Calculated properties

We ran HSE06 on orthorhombic silicon diarsenide in Pbam, No. 55 and found that its calculated least direct gap is 1.82 eV.
When cesium manganese bromide (CsMnBr3) in P6_3/mmc, No. 194 is calculated with B3LYP, the calculated least direct gap is 4.93 eV.
We ran HSE06 on ordered Cs0.75Na0.25Si in Cmcm, No. 63 and found that its calculated least direct gap is 2.01 eV and its calculated band gap with spin-orbit coupling is 1.84 eV.
We ran HSE06 on NiC8H12S4 in P-1, No. 2 and found that its calculated least direct gap is 0.64 eV and its calculated band gap with spin-orbit coupling is 0.64 eV.
We ran HSE06 on Mg2Ti3O8 in P63mc and found that its calculated least direct gap is 4.51 eV and its calculated band gap with spin-orbit coupling is 4.39 eV.
We ran HSE06 on AgCuHgSnS4 in I-4 and found that its calculated least direct gap is 0.74 eV, its calculated band gap with spin-orbit coupling is 0.72 eV and its calculated least direct gap with spin-orbit coupling is 0.72 eV.
We ran r²SCAN on Bi1 Mg2 O6 V1 in Pnma, No. 62 and found that its calculated least direct gap is 3.73 eV and its calculated band gap with spin-orbit coupling is 3.54 eV.
When Ba2 F8 Sr1 in C2/m, No. 12 is calculated with r²SCAN, the calculated least direct gap is 1.20 eV.